Simulation summary

With AMSET (on r2SCAN's bands), we obtain for Na2Si2S5 in Cmcm a μ_n (photodiode) of 4.6 cm2/V·s and a hole drift mobility in the photodiode of 1.8 cm2/V·s.
Calculations on InAlSeS2 in Cc (wavelength: 193, thickness: 2000, diameter: 80, bias: 5, gap: HSE06, bands: semilocal) with AMSET (on r2SCAN's bands) yield a μ_n (photodiode) of 59.0 cm2/V·s and a hole drift mobility in the photodiode of 2.6 cm2/V·s.